Calculated properties

Q: What does PBEsol+DMFT give for Ru₂Cu (P6₃/mmc, no. 194)?
A: The electronic specific-heat coefficient γ is 10.032 mJ/(mol K²).

Q: What does PBEsol+DMFT give for MnFeCo₆ (Cmmm, no. 65)?
A: The electronic specific-heat coefficient γ is 81.52 mJ/(mol K²).

Q: What does PBEsol+DMFT give for BaPd₂Sb₂ (I4/mmm, no. 139) (+1.2% [100] uniaxial strain)?
A: The electronic specific-heat coefficient γ is 4.765 mJ/(mol K²).

Q: What does PBEsol+DMFT give for RhCuTe₄ (P2/m, no. 10)?
A: The electronic specific-heat coefficient γ is 4.890 mJ/(mol K²).

Q: What does PBEsol+DMFT give for MgYFe₄ (F4̄3m, no. 216)?
A: The electronic specific-heat coefficient γ is 177.72 mJ/(mol K²).

Q: What does PBEsol+DMFT give for FeZn₁₂ (Im3̄, no. 204)?
A: The electronic specific-heat coefficient γ is 25.78 mJ/(mol K²).

Q: What does PBEsol+DMFT give for TaNi5 (Cmmm)?
A: The electronic specific-heat coefficient γ is 13.512 mJ/(mol K²).

Task: estimate the PBEsol+DMFT result for B2 CoGa (Pm-3m) (+3.6% uniaxial strain along [001]).
Answer: electronic specific-heat coefficient γ 4.430 mJ/(mol K²)

Task: estimate the PBEsol+DMFT result for YNi₄InAl₂ (C2/m, no. 12).
Answer: electronic specific-heat coefficient γ 11.728 mJ/(mol K²)

Q: What does PBEsol+DMFT give for Hf₃Zr₃FeSe₂ (P31m, no. 157) (superlattice with 2/2 periodicity)?
A: The electronic specific-heat coefficient γ is 15.525 mJ/(mol K²).

Q: What does PBEsol+DMFT give for Co₂CrSe₄ (P4̄2m, no. 111) (in the unit cell of Co₂CrS₄)?
A: The electronic specific-heat coefficient γ is 36.337 mJ/(mol K²).

Task: estimate the PBEsol+DMFT result for Ti₂CoNiSi₂ (R3m, no. 160) (biaxially strained by +2% in the (0001) plane).
Answer: electronic specific-heat coefficient γ 12.522 mJ/(mol K²)